Crystal, Symmetry, Method, Result
WS₃ (tungsten trisulfide), "Pm3̄m, #221", PET-MAD-S 1.6 (machine-learned potential), unit-cell volume (4 atoms) 101.4 Å³; volume per atom 25.34 Å³
Sc₂Rh₂Al, "Immm, #71", r2SCAN, unit-cell volume 175.2 Å³; number of formula units Z 2
W2Si, Fddd, r2SCAN, unit-cell volume (48 atoms) 690.2 Å³
Fe₁₃Co₂, "C2/m, #12", r2SCAN, unit-cell volume 346.2 Å³; number of atoms in the cell 30